Computed values

DFT-PBEsol gives HfTiO4 [C2/m] a volume of the unit cell of 304.6 Å³ and a number of atoms in the cell of 24.
r²SCAN+rVV10 gives Pb₄Tl₂Li₅ [Immm] a volume of the unit cell of 491.7 Å³ and a number of formula units Z of 2.
DFT-PBE predicts that Ru₂WZr₃Si₃ [Amm2] has a volume of the unit cell of 292.8 Å³, a number of formula units Z of 2 and a volume per atom of 16.27 Å³.
EAM (force field) predicts that Ag [Im-3m] has a volume of the unit cell of 34.39 Å³, a number of atoms in the cell of 2 and a volume per atom of 17.19 Å³.
MACE-MPA-0 (machine-learned potential) gives Zr₂LaNaO₆ [P4/mmm] a volume of the unit cell of 143.7 Å³ and a number of atoms in the cell of 10.
DFT-HSE06 gives TlBiF₆ [R-3] a volume of the unit cell (hexagonal axes) of 503.3 Å³ and a number of atoms in the cell of 24.
DFT-r2SCAN gives In2AlN3 [P-3m1] a volume of the unit cell of 67.11 Å³ and a number of formula units Z of 1.
PBE+D3(BJ) predicts that W₃NbSe₆Te₂ [Pm] has a volume of the unit cell (12 atoms) of 255.1 Å³.
DFT-r2SCAN predicts that SrVO₆P [P2₁/c] has a volume of the unit cell of 456.8 Å³ and a number of formula units Z of 4.
DFT-r2SCAN predicts that AuMg₂ [I4/mcm] has a volume of the unit cell of 239.6 Å³ and a number of atoms in the cell of 12.
Stillinger-Weber (force field) predicts that ZnHg₅S₃Se₃ [P3m1] has a volume of the unit cell of 308.1 Å³ and a number of atoms in the cell of 12.
r²SCAN+rVV10 predicts that Zn₃Be [P6₃/mmc] has a volume of the unit cell (Z = 2) of 100.0 Å³.
DFT-r2SCAN gives OsNaAsO₆ [C2] a volume of the unit cell (36 atoms) of 446.4 Å³ and a volume per atom of 12.40 Å³.
r²SCAN+rVV10 predicts that CdPbS₂ [P-6m2] has a volume of the unit cell of 250.0 Å³, a number of formula units Z of 2 and a volume per atom of 31.25 Å³.
SG4 predicts that AlInZn₃ [P6₃mc] has a volume of the unit cell (Z = 2) of 170.3 Å³.
DFT-r2SCAN predicts that Ga₃Cd₂ZnV [C2/m] has a volume of the unit cell (Z = 2) of 247.5 Å³.